| crystal | space group | functional | absolute DOS spin polarization at EF [%] |
|---|---|---|---|
| Mn₂Co₄Ga | R3̄m, No. 166 | r²SCAN | 4 |